{"formula": "Ca4Bi2O", "sg": "I4/mmm", "case": "lanthanum atom occupying a calcium lattice site, Wyckoff position 4e (0, 0, 0.16), at the chemical potential limit most favorable to the defect", "xc": "r²SCAN+rVV10 with HSE06 band edges", "E_f(q = +1, EF = E_VBM) [eV]": -0.81, "E_f(q = 0, EF = E_VBM) [eV]": 0.61}
{"formula": "NbRhAl5", "sg": "P4/mmm", "xc": "HSEsol", "electronic DOS in a window of about ±0.2 eV centered on the Fermi energy [states/eV per atom]": 0.326}
{"formula": "CsAlSe3", "sg": "Cc", "xc": "LDA", "remark": "doubtful: it includes the strain energy of another functional's geometry", "ΔHf [eV atom⁻¹]": -0.94}
{"formula": "CH2ClI", "sg": "Pna21", "xc": "r²SCAN+rVV10", "convex hull distance ΔE_hull [meV/atom]": 185, "atomization energy per atom [eV atom⁻¹]": 3.16, "mass per unit volume [g cm⁻³]": 3.03, "ΔEf with SOC [eV atom⁻¹]": -0.129}
{"formula": "hexagonal WS2(0001)/trigonal AlPO4(0001) junction", "xc": "r²SCAN+rVV10", "work per unit area to separate the interface into two free surfaces [J/m^2]": 0.30, "shortest distance across the interface [Å]": 2.71, "interface dipole Δ [eV]": -0.64}
{"formula": "K6Na3AlSb4", "sg": "P63/mmc", "xc": "r²SCAN+rVV10", "mean energy of the filled antimony 5p states measured from the valence band edge [eV]": -0.89}
{"formula": "Y6C2Te3S", "sg": "C2/m", "xc": "r²SCAN", "mean Y Bader volume [Å3]": 15.6, "mean C Bader volume [Å3]": 23.1, "mean Te Bader volume [Å3]": 37.3, "mean S Bader volume [Å3]": 27.5}
{"formula": "TlLaTiO4", "sg": "P4/nmm", "xc": "r²SCAN+rVV10", "shortest Ti–O distance [Å]": 1.76, "shortest La–O distance [Å]": 2.37, "shortest Tl–O distance [Å]": 2.75}
{"formula": "Y3As2", "sg": "P-3m1", "xc": "r²SCAN+rVV10", "electric field gradient (EFG) Vzz at arsenic nuclei [×10²¹ V/m²]": 3.60, "EFG asymmetry parameter η at the As site": 0.00, "magnitude of CQ(As) [MHz]": 27.0, "highest NQR transition frequency for As [MHz]": 13.5}
{"formula": "YScHf2Ag2", "sg": "P-1", "xc": "AM05", "remark": "doubtful: it includes the strain energy of another functional's geometry", "mixing enthalpy with respect to Cmcm ScHfAg and Cmcm YHfAg [meV/atom]": 9.378}
{"formula": "InGa4P5", "sg": "R3m", "case": "-1% uniaxial strain along [0001]", "xc": "r²SCAN", "computed minimum direct band gap [eV]": 1.466}
{"formula": "27R-carborundum", "case": "carbon vacancy, on the 3a site, fractional coordinates 0, 0, 0.25", "xc": "r²SCAN with HSE06 band edges", "zero-phonon line (ZPL) for hole capture at q = +1 [eV]": 1.68, "dFC (hole capture, initial charge state +1) [eV]": 0.65, "⟨ħω⟩ (h⁺ capture, initial q = +1) [meV]": 63, "lower-bound Huang-Rhys factor for capture of a hole by the defect with charge +1": 10.4, "classical NMP hole-capture barrier (initial charge state +1) [eV]": 0.41, "peak photon energy emitted if hole capture by the +1 charge state is radiative [eV]": 1.03}